formula & space group & case & method & cell volume per atom [Å³ per atom] \\
\hline
Co2HfSi2 & I4/mmm, #139 & - & rev-vdW-DF2 & 13 \\
Rb3K2I5 & C2/m, #12 & - & r2SCAN+rVV10 & 52 \\
Ti2CuGa & I4/mmm, #139 & - & MACE-MPA-0 (machine-learned potential) & 15 \\
Ge2As2Te5 & P-3m1, #164 & - & r2SCAN+D4 & 27 \\
Ba2PdZn & Amm2, #38 & - & GGA-PBE & 35 \\
IrCu2 & I4/mmm, #139 & - & PET-OMat-S (machine-learned potential) & 13 \\
PaOF3 & R32, #155 & - & r2SCAN+rVV10 & 22 \\
Ta4Nb3C7 & R-3m & -1% biaxial strain in the (0001) plane & GGA-PBE & 11 \\